DFT results

r2SCAN+SOC predicts that holes in tetragonal copper aluminum telluride (CuAlTe2) [I-42d] has a Seebeck coefficient at 900 K (doping 1e+18 per cm³) of 642 μV/K, a Seebeck coefficient at 900 K (doping 1e+19 per cm³) of 445 μV/K, a Seebeck coefficient at 900 K (doping 1e+20 per cm³) of 257 μV/K and a Seebeck coefficient at 900 K (doping 1e+21 per cm³) of 115 μV/K. r2SCAN+SOC gives mobile electrons in trigonal Cu2InGaO4 [P-3m1] (remark: The undoped crystal's own electrons and holes change the coefficient by 10 μV/K or more up to 10¹⁹ per cm³ at 900 K, and the second set's often at heavier doping and lower temperature too. Those values hang on the gap, and on giving electrons and holes the same relaxation time. r2SCAN usually makes a gap too narrow. HSE06 gives these bands a gap of 1.86 eV) a Seebeck coefficient at 900 K (doping 1e+18 per cm³) of -296 μV/K, a Seebeck coefficient at 900 K (doping 1e+19 per cm³) of -328 μV/K and a Seebeck coefficient at 900 K (doping 1e+20 per cm³) of -162 μV/K. r2SCAN+SOC predicts that electrons in K2O2 [Cmce] has a Seebeck coefficient at 900 K (doping 1e+18 per cm³) of -716 μV/K, a Seebeck coefficient at 900 K (doping 1e+19 per cm³) of -518 μV/K, a Seebeck coefficient at 900 K (doping 1e+20 per cm³) of -322 μV/K and a Seebeck coefficient at 900 K (doping 1e+21 per cm³) of -139 μV/K. HSE06+SOC gives electrons in In4As3P [P-43m] a Seebeck coefficient at 900 K (doping 1e+18 per cm³) of -240 μV/K and a Seebeck coefficient at 900 K (doping 1e+19 per cm³) of -108 μV/K. r2SCAN+SOC predicts that electrons in Ag2AlBO4 [I-4] has a Seebeck coefficient at 900 K (doping 1e+18 per cm³) of -519 μV/K, a Seebeck coefficient at 900 K (doping 1e+19 per cm³) of -325 μV/K and a Seebeck coefficient at 900 K (doping 1e+20 per cm³) of -146 μV/K. r2SCAN+SOC gives holes in orthorhombic Cu2CdSiSe2S2 [Fmm2] (remark: The undoped crystal's own electrons and holes change the coefficient by 10 μV/K or more up to 10¹⁸ per cm³ at 900 K, and the second set's often at heavier doping and lower temperature too. Those values hang on the gap, and on giving electrons and holes the same relaxation time. r2SCAN usually makes a gap too narrow. HSE06 gives these bands a gap of 1.86 eV) a Seebeck coefficient at 900 K (doping 1e+18 per cm³) of 736 μV/K, a Seebeck coefficient at 900 K (doping 1e+19 per cm³) of 609 μV/K, a Seebeck coefficient at 900 K (doping 1e+20 per cm³) of 413 μV/K and a Seebeck coefficient at 900 K (doping 1e+21 per cm³) of 222 μV/K. HSE06+SOC gives electrons in NaIn [Fd-3m] a Seebeck coefficient at 900 K (doping 1e+18 per cm³) of -34 μV/K, a Seebeck coefficient at 900 K (doping 1e+19 per cm³) of -35 μV/K, a Seebeck coefficient at 900 K (doping 1e+20 per cm³) of -37 μV/K and a Seebeck coefficient at 900 K (doping 1e+21 per cm³) of -50 μV/K. r2SCAN+SOC gives holes in monoclinic SbP3O9 [Cc] (remark: The holes are so heavy that they may hop rather than move in bands, which the calculation assumes) a Seebeck coefficient at 900 K (doping 1e+18 per cm³) of 793 μV/K, a Seebeck coefficient at 900 K (doping 1e+19 per cm³) of 594 μV/K, a Seebeck coefficient at 900 K (doping 1e+20 per cm³) of 395 μV/K and a Seebeck coefficient at 900 K (doping 1e+21 per cm³) of 191 μV/K. r2SCAN+SOC predicts that electrons in Ta2O5 [Cm] has a Seebeck coefficient at 900 K (doping 1e+18 per cm³) of -766 μV/K, a Seebeck coefficient at 900 K (doping 1e+19 per cm³) of -568 μV/K, a Seebeck coefficient at 900 K (doping 1e+20 per cm³) of -370 μV/K and a Seebeck coefficient at 900 K (doping 1e+21 per cm³) of -171 μV/K. HSE06+SOC predicts that electrons in Ag2MgScF7 [Imm2] has a Seebeck coefficient at 900 K (doping 1e+18 per cm³) of -573 μV/K, a Seebeck coefficient at 900 K (doping 1e+19 per cm³) of -376 μV/K and a Seebeck coefficient at 900 K (doping 1e+20 per cm³) of -188 μV/K. r2SCAN+SOC gives holes in SC16 gallium(III) arsenide [Pa-3] (remark: The undoped crystal's own electrons and holes change the coefficient by 10 μV/K or more up to 10¹⁹ per cm³ at 300 K, up to 10¹⁹ at 600 K and up to 10²⁰ at 900 K, and the second set's often at heavier doping and lower temperature too. Those values, of which some even have their sign reversed, hang on the gap, and on giving electrons and holes the same relaxation time. r2SCAN can close a real gap) a Seebeck coefficient at 900 K (doping 1e+18 per cm³) of -94 μV/K, a Seebeck coefficient at 900 K (doping 1e+19 per cm³) of -40 μV/K, a Seebeck coefficient at 900 K (doping 1e+20 per cm³) of 178 μV/K and a Seebeck coefficient at 900 K (doping 1e+21 per cm³) of 87 μV/K. r2SCAN+SOC predicts that holes in monoclinic Bi(SO3)F [P21/m] has a Seebeck coefficient at 900 K (doping 1e+18 per cm³) of 779 μV/K, a Seebeck coefficient at 900 K (doping 1e+19 per cm³) of 581 μV/K, a Seebeck coefficient at 900 K (doping 1e+20 per cm³) of 382 μV/K and a Seebeck coefficient at 900 K (doping 1e+21 per cm³) of 185 μV/K.